| Formula | Symmetry | Case | Theory | Remark | Result |
|---|---|---|---|---|---|
| Ca6Se3TeS2 | C2/m | - | mBJ | - | harmonic mean of the directional hole effective masses 0.593 mₑ |
| Li3Y2ScSe6 | C2/m | - | r2SCAN | - | me*[010] 0.47 mₑ; electron effective mass m* along a direction tilted 6° from the reciprocal axis a* 0.53 mₑ; me* (6° from [001]) 0.70 mₑ |
| Sn4FeMg | I4/mcm | - | r2SCAN | - | elastic constant C11 116 GPa; elastic constant C12 22.6 GPa; elastic constant C13 29.4 GPa; elastic constant C33 108 GPa; elastic constant C44 29.5 GPa; elastic constant C66 42.2 GPa |
| BiInCs2I6 | R-3 | - | BEEF-vdW | - | harmonic mean of the directional hole effective masses 0.139 mₑ |
| ZnO | P6_3mc | Cu substitutional on Zn (Cu(Zn)), 2b site (1/3, 2/3, 0.83) | HSE06 | - | (+/0) thermodynamic transition level above the valence band edge 0.09 eV; (+/0) thermodynamic transition level below the conduction band edge 2.35 eV |
| YCuF5 | C2/c | - | r2SCAN | - | electron effective mass m* along a direction tilted 14° from the reciprocal axis a* 18 mₑ; me* (14° from [001]) 22 mₑ |
| RuMnTiSb | F-43m | - | r2SCAN | - | energy above hull (E_hull) 204 meV/atom; atomization energy per atom 4.52 eV atom⁻¹; mass density 9.33 g/cc; E_form (SOC) -0.328 eV atom⁻¹ |
| K3Au3Sb2 | R-3m | O on Sb's site | HSE06 | further charges may be stable | (+/-) thermodynamic transition level above the valence band edge 1.08 eV; (+/-) thermodynamic transition level below the conduction band edge 0.31 eV |